{"compound": "BiInAg6", "space_group": "P-6m2, #187", "method": "r2SCAN", "energy above the convex hull [meV/atom]": 58, "cohesive energy [eV atom⁻¹]": 2.71, "density of states at the Fermi energy [per eV per atom]": 0.27, "γ_band [mJ/(mol K²)]": 5.12, "mass per unit volume [g/cm3]": 10.33, "ΔEf with SOC [eV atom⁻¹]": 0.040}
{"compound": "Sn4Zn3AuSr2", "space_group": "P-4m2, #115", "method": "r2SCAN", "energy above the convex hull [meV/atom]": 19, "cohesive energy [eV atom⁻¹]": 2.88, "density of states at the Fermi energy [per eV per atom]": 0.27, "γ_band [mJ/(mol K²)]": 6.5, "mass per unit volume [g/cm3]": 7.06, "ΔEf with SOC [eV atom⁻¹]": -0.437}